Calculated properties

With r2SCAN, we obtain for the (131) face of orthorhombic intermetallic Mn3Ga2Al (space group Cmmm) a surface energy of 1.30 J/m2.

With r2SCAN, we obtain for the (311) face of double perovskite Sr2AlNbO6 a surface energy of 1.39 J/m2.

With PBEsol, we obtain for the (110) face of tetragonal intermetallic Mg2Rh (space group I4/mmm) (film 11.2 angstroms in thickness) a surface energy of 1.47 J/m2.

Calculations on the (101) face of tetragonal tantalum germanide (Ta2Ge) (space group I4/mcm) (outermost layer Ta, subsurface Ge) with r2SCAN yield a surface energy of 2.20 J/m2.

With r2SCAN+rVV10, we obtain for the (103) face of tetragonal magnesium cadmium zinc telluride (MgCdZn2Te4) (space group I-42m) a surface energy of 0.54 J/m2.

Calculations on the (11-20) face of hexagonal scandium selenide (ScSe) (space group P-6m2) (film 12.6 angstroms in thickness) with HSE06 (remark: doubtful: it includes the strain energy of another functional's geometry) yield a surface energy of 0.71 J/m2.

Calculations on the (110) face of monoclinic silver manganese sulfide (AgMnS2) (space group C2/m) (outermost layer S, subsurface AgMn) with r2SCAN yield a surface energy of 0.23 J/m2.

Calculations on the (001) surface of MgGa2SiAs4 (space group I-42m) with r2SCAN+rVV10 yield a surface energy of 0.99 J/m2.

With MEAM (force field), we obtain for the (001) face of orthorhombic intermetallic V2Ni3 (space group Cmcm) (film 8.2 angstroms in thickness) a surface energy of 2.04 J/m2.

Calculations on the (221) face of cubic intermetallic OsGa (space group Pm-3m) with r2SCAN yield a surface energy of 1.94 J/m2.

With r2SCAN+SOC, we obtain for the (001) surface of Ta3Au2 (space group I4/mmm) (22.8 Å film) a surface energy of 1.88 J/m2.

Calculations on the (010) face of orthorhombic CaH2F4 (space group Fddd) (film 5.0 angstroms in thickness) with HSE06 yield a surface energy of 0.31 J/m2.

Calculations on the (001) face of monoclinic magnesium nickel manganese oxide (Mg3Ni3MnO8) (space group C2/m) with r2SCAN+U yield a surface energy of 1.18 J/m2.

Calculations on the (001) face of tetragonal Ga4GeSb2Te (space group I-42m) (outermost layer half a layer of Sb, subsurface 2 Ga) with r2SCAN+rVV10 yield a surface energy of 0.86 J/m2.

With r2SCAN, we obtain for the (111) face of cubic nickel boride (Ni2B) (space group Fm-3m) (spin-unpolarized) a surface energy of 2.00 J/m2.

With HISS, we obtain for the (10-10) face of hexagonal calcium vanadium germanide (CaVGe3) (space group P63/mmc) (film 21.3 angstroms in thickness) (remark: doubtful: it includes the strain energy of another functional's geometry) a surface energy of 0.90 J/m2.

With r2SCAN, we obtain for the (10-11) face of trigonal silver scandium selenide (AgScSe2) (space group P-3m1) a surface energy of 0.40 J/m2.

With r2SCAN+rVV10, we obtain for the (103) face of tetragonal intermetallic ScAg2 (space group I4/mmm) a surface energy of 1.72 J/m2.

With r2SCAN, we obtain for the (101) face of orthorhombic Cd2SiO5 (space group Imm2) a surface energy of 0.60 J/m2.

Calculations on the (221) surface of TaFe4P2 (space group P42/mnm) with r2SCAN yield a surface energy of 1.73 J/m2.

With WC, we obtain for the (10-10) face of hexagonal intermetallic CoPt5 (space group P-62m) (film 8.2 angstroms in thickness) (remark: doubtful: it includes the strain energy of another functional's geometry) a surface energy of 2.42 J/m2.

With r2SCAN, we obtain for the (0001) face of trigonal iron silicide (Fe5Si) (space group P-3m1) a surface energy of 2.47 J/m2.

Calculations on the (110) face of tetragonal intermetallic Ta3Nb5 (space group P4/mmm) (outermost layer Ta3Nb5, subsurface Ta3Nb5) with r2SCAN yield a surface energy of 2.33 J/m2.

Calculations on the (10-1) face of triclinic hafnium zirconium oxide (Hf7ZrO16) (space group P1) with r2SCAN yield a surface energy of 1.45 J/m2.

Calculations on the (010) face of triclinic Fe2P2O7 (space group P-1) (outermost layer 2 O, subsurface Fe) with r2SCAN+U yield a surface energy of 0.62 J/m2.

With r2SCAN, we obtain for the (100) face of cubic intermetallic Sr3Rh4Sn4 (space group I-43m) a surface energy of 1.15 J/m2.

With r2SCAN, we obtain for the (221) face of tetragonal intermetallic Ta2WSn (space group P42/mmc) a surface energy of 2.40 J/m2.

With r2SCAN, we obtain for the (331) surface of Heusler Pd2TiSn (space group Fm-3m) a surface energy of 1.41 J/m2.

With PET-OMat-S (machine-learned potential), we obtain for the (11-20) face of rhombohedral InAlPSb (space group R3m) (film 10.5 angstroms in thickness) a surface energy of 0.23 J/m2.

With r2SCAN, we obtain for the (0001) surface of SmZnSn (space group P63/mmc) (ending in half a plane of Sm over Sn) a surface energy of 1.27 J/m2.

Calculations on the (100) face of tetragonal intermetallic Rh2AgGa2 (space group P4/mbm) (film 14.2 angstroms in thickness) with r2SCAN+D3(BJ)-ATM yield a surface energy of 2.02 J/m2.

Calculations on the (010) face of monoclinic intermetallic NiCu2Sn4 (space group C2/m) (film 8.2 angstroms in thickness) with PBEsol yield a surface energy of 0.94 J/m2.